Computed values

Compound  Space group  Theory  Remark  Result  lab value
orthorhombic CrF3 (chromium(III) fluoride)  Pnma  r²SCAN+U  -  enthalpy of formation -3.0 eV/atom  CrF3 (R-3c): formation enthalpy = -1173 kJ/mol (298 K)
orthorhombic nickel aluminum silicide (Ni8AlSi2)  Immm  r2SCAN meta-GGA  -  Ni–Si nearest-neighbor distance 2.30 angstrom; Ni–Al nearest-neighbor distance 2.43 angstrom; smallest nickel–nickel separation d_min 2.43 angstrom  -
hexagonal ordered Rb2K0.5Na0.5Bi  P-6m2  r²SCAN+rVV10  -  m_h* (ab plane) 1.9 m0; hole eff. mass (c direction) 23 m0  -
rhombohedral barium lanthanum chromium oxide (Ba8La15CrO32)  R-3m  HSE06 hybrid DFT  the magnetic order is undecided  net magnetic moment μ 0.1 μB per atom  -
orthorhombic V3SiN  Cmcm  r2SCAN meta-GGA  -  mean atomic volume 11 Å3/atom  -
monoclinic Co-Ir compound CoIr  C2/m  r2SCAN meta-GGA  -  V_zz at the Co nucleus -1.49 ×10²¹ V/m²; Co NQCC (absolute value) 15.1 MHz; Co NQR frequency ν_NQR (highest line) 3.22 MHz  -
cubic Li3SbO4 (lithium orthoantimonate)  P-43n  DFT-LDA  -  conduction-band effective mass 0.50 m0  -
cubic Sr-Pd-Cd compound SrPdCd4  F-43m  DFT (PBEsol)  -  enthalpy of formation -0.2 eV/atom  -